We ran r²SCAN with spin–orbit coupling on TlK$_{5}$Cl$_{6}$ (space group C2/m, #12) and found that its valence-band spin-splitting energy is 0.00 meV, its VB spin-splitting coefficient α is 0.00 eV Å, its magnitude of the conduction-band spin splitting is 0.00 meV and its coefficient α of the linear-in-k spin splitting in the conduction band is 0.00 eV Å.
We ran r²SCAN+U on Ni$_{2}$TlSbO$_{6}$ (space group R3, #146) and found that its 300 K effective density of valence-band states N$_{V}$ is 1.2e+21 cm⁻³, its energy offset ΔE to the next same-spin valence band is 0.00 eV and its splitting between the highest spin-up and highest spin-down valence states is 0.10 eV.
When Fm-3m PrH2(111) on I4/mmm Sr2ZnN2(110) is calculated with r²SCAN+rVV10, the minimum atom–atom distance between film and substrate is 2.09 Å and the interface dipole Δ is 0.725 eV.
We ran r²SCAN+rVV10 on In$_{3}$Te (space group Pmmn, #59) and found that its plasma frequency ω$_{p}$ is 4.59 eV, its square root of the mean-square Fermi velocity is 7.78 ×10⁵ m/s, its resistivity–mean free path product (ρλ) is 19.5 ×10⁻¹⁶ Ω m², its plasma frequency along the direction where it is lowest is 3.46 eV, its maximum plasma energy ħω_p is 5.74 eV and its best-axis ρλ is 13.1 ×10⁻¹⁶ Ω m².
We ran DFT-HSE06 on PtPdS$_{2}$ (space group P4$_{2}$/m, #84) and found that its computed VBM–CBM gap is 0.88 eV.
When PtBaGe (space group Pnma, #62) is calculated with DFT-r2SCAN, the DOS at E$_{F}$ is 0.22 per eV per atom.
We ran EAM (force field) on Pt$_{5}$NiFe (space group Imm2, #44) and found that its v$_{t}$ (polycrystal) is 1.898 km s⁻¹ and its Debye temperature from elastic wave velocities is 266.5 K.
When RuHoB$_{2}$ (space group Pnma, #62) is calculated with DFT-r2SCAN, the bulk modulus is 198 GPa.
When Tl$_{3}$LiO$_{2}$ (space group C2/m, #12) is calculated with r²SCAN+rVV10, the computed VBM–CBM gap is 0.95 eV.
We ran DFT-PBEsol on TaIr (space group P4/mmm) and found that its elastic stiffness c13 is 223.0 GPa, its elastic stiffness c33 is 497.4 GPa, its elastic stiffness c44 is 150.6 GPa, its free-carrier plasma energy averaged over all directions is 7.686 eV, its ħω_p,ab is 7.707 eV and its bare c-axis plasma frequency ω$_{p}$,c is 7.644 eV.
We ran r²SCAN with HSE06 band edges on substitutional Sb on the Ge site in CuY$_{3}$GeS$_{7}$ (space group P6$_{3}$, #173) and found that its number of unpaired electrons (q = +1) is 0.00, its number of unpaired electrons (q = 0) is 1 and its number of unpaired electrons (q = -1) is 0.00.
When the (010) facet of FrSeO$_{2}$F (space group P2$_{1}$/m, #11) (13.2 Å thick) is calculated with DFT-r2SCAN, the CBM depth below vacuum is 2.82 eV.
When Y on Ca's site next to interstitial H in CaF2 (space group Fm-3m) is calculated with DFT-HSE06 (remark: the host may rearrange around Y_Ca–H_i(-2); the host may rearrange around Y_Ca(-1)), the binding energy of the complex (Y$_{Ca}$ (q = -1) + H$_{i}$ (q = -1) -> (Y$_{Ca}$–H$_{i}$) (q = -2), positive means attraction) is -0.05 eV.
When Al$_{2}$LiNaTe$_{4}$ (space group I-4, #82) is calculated with r²SCAN+rVV10, the electron band mass is 0.51 m_e.
We ran DFT-r2SCAN on Al$_{3}$In$_{2}$IrSc$_{3}$ (space group P-62m, #189) and found that its ε′(633 nm) is 3.8 and its imaginary part of the dielectric constant at a wavelength of 633 nm is 20.
When Ni$_{2}$Si (space group Fm-3m, #225) is calculated with PBEsol+DMFT, the max. long-lived d moment (PM state) is 0.070 Bohr magnetons, the maximum instantaneous local moment of a d shell is 0.980 Bohr magnetons and the m*/m$_{band}$ is 1.241.